The 121Sb nuclear gamma resonance (NGR) spectrum of Sc2Pt2SbAs in Pm was studied in DFT-r2SCAN, where its mean isomer shift against InSb equals 2.09 mm/s.
The 121Sb nuclear gamma resonance (NGR) spectrum of Hf2CoRhSb2 in Pm was studied in DFT-r2SCAN, where its mean isomer shift against InSb equals 2.91 mm/s.
The 121Sb Mössbauer spectrum of Y2Ni4CuSb3 in P-4m2 was studied in DFT-r2SCAN, where its mean isomer shift against InSb equals 2.57 mm/s.
Within r²SCAN+rVV10, the 121Sb nuclear gamma resonance (NGR) spectrum of MgSb6S8I4 in P-1 is found to have a mean isomer shift against InSb of -5.84 mm/s.